MgCr2Te4 (space group Fd-3m) / r2SCAN+rVV10 / site-resolved magnetic moment (Cr) 3.17 μ_B / site-resolved magnetic moment (Te) -0.14 μ_B
TiNiCu2 (space group I4/mmm) / r2SCAN, from the Fermi surface / mean plasma frequency 3.96 eV